DFT results

At the MACE-MPA-0 (machine-learned potential) level, cubic MoC shows a unit cell volume (8 atoms) of 82.64 Å³.

According to LDA, VCl2 [C2/m] has a unit cell volume of 110.7 Å³ and a number of atoms in the cell of 6.

According to r2SCAN0, Cd3HgS3Se [Amm2] has a unit cell volume (16 atoms) of 416.8 Å³ and a volume per atom of 26.05 Å³.

At the PET-MAD-S 1.6 (machine-learned potential) level, LiZrRhSi [F-43m] shows a unit cell volume (16 atoms) of 234.8 Å³.

At the r2SCAN+U level, BaZn2V2O8 [P-3] shows a unit cell volume of 217.8 Å³ and a number of atoms in the cell of 13.

According to r²SCAN, Lu2Ag2Al [P4/mbm] has a unit cell volume (10 atoms) of 215.8 Å³.

According to r²SCAN, Ti2GaGe3 [Pm] has a unit cell volume of 95.32 Å³ and a number of atoms in the cell of 6.

At the PET-MAD-S 1.6 (machine-learned potential) level, LiAgCl2 [R-3m] shows a unit cell volume (hexagonal axes, 12 atoms) of 231.6 Å³.

According to r2SCAN+U, Rb3Cr4O12 [R3] has a unit cell volume (hexagonal axes, Z = 3) of 932.0 Å³ and a volume per atom of 16.35 Å³.

According to rev-vdW-DF2, ScBi3Sb2S9 [P3m1] has a unit cell volume of 370.9 Å³ and a number of formula units Z of 1.

According to r²SCAN, Zn5O4F2 [Amm2] has a unit cell volume of 292.6 Å³, a number of atoms in the cell of 22 and a volume per atom of 13.30 Å³.

At the HSE level, Ag2PbSiS2Se2 [Fmm2] shows a unit cell volume (32 atoms) of 805.7 Å³.

At the r²SCAN level, Ca2MnTeO6 [Fm-3m] (remark: not the ground state) shows a unit cell volume (40 atoms) of 498.5 Å³.

According to GGA-PBE, ZrTaCSi [R3m] has a unit cell volume (hexagonal axes, Z = 3) of 181.0 Å³.

According to GGA-PBEsol, Co2NiAl3 [P4/mmm] has a unit cell volume of 68.57 Å³ and a number of formula units Z of 1.

At the r²SCAN level, VCu [P4/mmm] shows a unit cell volume of 24.55 Å³ and a number of atoms in the cell of 2.

According to SevenNet-0 (machine-learned potential), ordered GeZnS0.5Te1.5 [P4/mmm] has a unit cell volume (8 atoms) of 194.1 Å³.

According to r²SCAN, Co11RhGa24 [I4/mmm] has a unit cell volume (Z = 2) of 1067 Å³.

According to r2SCAN+D3(BJ)-ATM, Sr2Ca3Zn2 [C2/m] has a unit cell volume of 502.5 Å³ and a number of formula units Z of 2.

According to r²SCAN, NbV2Au2 [I4/mmm] has a unit cell volume (10 atoms) of 163.1 Å³ and a volume per atom of 16.31 Å³.

According to GGA-PBEsol, δ-WN [P-6m2] has a unit cell volume of 20.15 Å³ and a number of atoms in the cell of 2.

At the r2SCAN+rVV10 level, AgHgCl [Pmn21] shows a unit cell volume of 140.8 Å³ and a number of formula units Z of 2.

At the Stillinger-Weber (force field) level, ordered Cd0.5Hg0.5Se0.25Te0.75 [P3m1] shows a unit cell volume (8 atoms) of 259.1 Å³.

According to MACE-MPA-0 (machine-learned potential), Pb2CaWO6 [I4/m] has a unit cell volume (Z = 2) of 293.0 Å³.

According to GGA-PBEsol, YAl2Hf3C5N [P1] has a unit cell volume (Z = 1) of 147.3 Å³ and a volume per atom of 12.28 Å³.

At the PET-OMat-S (machine-learned potential) level, ZrScPb2 [Pmmm] shows a unit cell volume (Z = 1) of 97.62 Å³ and a volume per atom of 24.41 Å³.

At the GGA-PBEsol level, Sc5Pt4Zn [P4/mmm] shows a unit cell volume of 174.1 Å³ and a number of atoms in the cell of 10.

At the PET-OMAD-S (machine-learned potential) level, PbSiGe2 [P3m1] shows a unit cell volume of 312.3 Å³, a number of atoms in the cell of 12 and a volume per atom of 26.03 Å³.

According to PET-OMat-S+D3(BJ) (machine-learned potential), BeHgZn3S5 [R3m] has a unit cell volume (hexagonal axes, 30 atoms) of 584.5 Å³ and a volume per atom of 19.48 Å³.

At the LDA level, MgPbO2 [P4mm] shows a unit cell volume of 65.58 Å³, a number of atoms in the cell of 4 and a volume per atom of 16.40 Å³.

According to rVV10, Hf3TiSe5Te3 [P3m1] has a unit cell volume of 323.8 Å³, a number of atoms in the cell of 12 and a volume per atom of 26.98 Å³.

According to r2SCAN+rVV10, K3Na2LiI6 [C2/m] has a unit cell volume (Z = 2) of 875.8 Å³ and a volume per atom of 36.49 Å³.